Calculated properties

tetragonal B2 C1 Gd1 Rh2 (I4/mmm); GGA-PBEsol; current weighted mean free path at 300 K 8.1 nm; currents spin polarisation towards the majority 8 %
Co7Pt (Fm-3m); GGA-PBEsol; current weighted mean free path at 300 K 42 nm; currents spin polarisation towards the majority 90 %